r²SCAN predicts that ordered GeSe₀.₅Te₀.₅ (Cm) (biaxially strained by +3% in the (001) plane, cell otherwise fixed) has a calculated Eg (direct) of 0.968 eV.
HSE06+D3 gives a free-standing 2D crystal of NbSe₂Br₂ (C2/m) (1-layer-thick film) a calculated Eg (direct) of 2.172 eV.
HSE predicts that In₅GaAs₃PSb₂ (P1) ((010) in-plane biaxial strain of +1.2%) has a calculated Eg (direct) of 0.186 eV.
PBE0 gives C₂H₆Se₆ (P2₁/c) (-1.5% strain applied along the [010] axis) a calculated Eg (direct) of 2.082 eV.
r²SCAN gives BaSeBr (Immm) (with the lattice vectors of BaSBr) a calculated Eg (direct) of 2.056 eV.
HSE predicts that Ca2LuSbO6 (C2/m) has a calculated Eg (direct) of 5.598 eV and a median optical excitation energy of 10.79 eV.
mTASK gives a free-standing 2D crystal of Te₂Se (two monolayers in the same orientation, tellurium above tellurium) (remark: doubtful: a label or description may not fit the structure that was computed) a calculated Eg (direct) of 1.035 eV.
HSE gives an ordered Cd₀.₂₅Zn₀.₇₅Se₀.₅Te₀.₅(112̄0) slab (R3m) (4.2 Å thick film) a calculated Eg (direct) of 3.099 eV.
HSE gives CuCdGaS3 (Cm) (on the lattice of CuCdAlS3) a calculated Eg (direct) of 1.490 eV.
QSGW predicts that Ba₂MgSeO₆ (Fm3̄m) has a calculated Eg (direct) of 3.994 eV and a median optical excitation energy of 12.88 eV.
rev-vdW-DF2 predicts that lithium fluorosulfate (LiSO₃F) (C2/m) has a calculated Eg (direct) of 6.066 eV.
GLLB-SC gives Hf₂SnS₂Se₄ (P3m1) (at p = 2 GPa) a calculated Eg (direct) of 1.842 eV.
HSE03 gives the (010) surface of ScAgTe2O8 (Cmmm) (10.7 Å film) a calculated Eg (direct) of 0.886 eV.
SCC-DFTB (tight binding) gives bct elemental silicon (I4/mmm) (-0.75% strain applied along the [001] axis) a calculated Eg (direct) of 1.212 eV. Experimentally, unstrained Si (diamond, Fd-3m) has a smallest direct gap of 3.4 eV (approximate).
DD-RSH-CAM predicts that GaSbSe (Cm) (at p = 1 GPa) has a calculated Eg (direct) of 2.226 eV.
r2SCAN50 predicts that Ge₆TiTe₈ (R3̄) has a calculated Eg (direct) of 3.003 eV.
CAM-B3LYP predicts that LiYF4 (P4/mmm) has a calculated Eg (direct) of 12.68 eV. Experimentally, LiYF4 (scheelite, I41/a) has a band gap of 10.3 eV (single crystal).
B3PW91 gives Ga4SbP3 (P63mc) a calculated Eg (direct) of 1.668 eV.
HSE gives Ca2ZrO4 (Pbam) a calculated Eg (direct) of 5.486 eV.
HSE gives ordered Al₀.₅Ga₀.₅Sb₀.₂₅As₀.₇₅ (Pmm2) ((001) in-plane biaxial strain of +0.75%) a calculated Eg (direct) of 1.315 eV, an energy relative to the unstrained structure of 0.949 meV/atom and a mean biaxial stress (tension positive) of 0.824 GPa.
HSE06+D3 gives O1-nickel(IV) oxide (P3̄m1) a calculated Eg (direct) of 2.834 eV.
HSE predicts that ordered In₀.₅Ga₀.₅As (P3m1) has a calculated Eg (direct) of 0.411 eV. When In0.5Ga0.5As (alloy, F-43m) is measured, the band gap is 0.72 eV (polycrystal, 300 K, direct, n = 5e16 to 2.5e18 cm-3, photoconductivity).
HSE06+D3 gives C₆H₄BrNO₂ (P1) (at p = 2 GPa) a calculated Eg (direct) of 4.224 eV.
HSE predicts that Sn₂PbGeSe₂Te₂ (Pm) ((001) in-plane biaxial strain of +1.6%) has a calculated Eg (direct) of 0.802 eV.